Calculated properties

PBE+D3(BJ) gives B2 MgAg [#221] (+4.5% (001) biaxial strain) (remark: doubtful: the k-mesh, or the interpolation on it, may be too coarse) a mean in-plane stress (negative in compression) of 3.907 GPa.